Compound, Symmetry, Functional, Remark, Net moment per formula unit [μB]
LiNd4AgO8, Cmmm, r²SCAN, 4f moments left out, 0.00
SrLa4Te5, I4/mmm, r2SCAN+rVV10, -, 0.00
KPd3O6 (potassium palladium oxide), C2221, PBE, -, 0.11
SrHfSnS5 (strontium hafnium tin sulfide), P21, r²SCAN, -, 0.00
Y2MgNiO6, P21/m, r2SCAN+U, -, 0.00
Fe2PtNi, Cmmm, PBEsol, another spin order may be lower, 6.34
MnSe2 (manganese selenide), P63/mmc, HSE06, not the ground state, 3.0
La2Ta2O7Cl2, P42/m, PBEsol, -, 0.00
ZnCdMnNbO6, P1, r2SCANh, another spin order may be lower, 4.0
Mn5FeO8 (manganese iron oxide), Cm, PBE+U, another spin order may be lower, 0.99
SrCoGe (strontium cobalt germanide), Pnma, r²SCAN, -, 0.00
EuNiPdAl9, P-6m2, PBEsol, another spin order may be lower, 7.14
Na2MnSnSTe3, Cm, vdW-DF, another spin order may be lower, 4.23
VWSe4 (vanadium tungsten selenide), P-6m2, rSCAN, -, 0.97
Li2RuO3 (lithium ruthenium oxide), Immm, LAK, another spin order may be lower, 2.00
intermetallic Tl4PbBi3, Pmm2, r²SCAN, -, 0.00